Simulation summary

According to r²SCAN, Mg4CuGa in C2/c, monoclinic has a width of the hyperbolic region of 0.00 eV and an average interband contribution to Im(ε) in the 800–2500 nm range of 64.